Within r2SCAN+U+rVV10, Tl₂VBr₄F₂ [I4/mmm, #139] is found to have an electrons per atom (filled shells, Br 4p) of 5.3, a band centre from the valence band top (filled shells, Br 4p) of -1.96 eV, an electrons per atom (filled shells, F 2p) of 5.5 and a band centre from the valence band top (filled shells, F 2p) of -4.95 eV.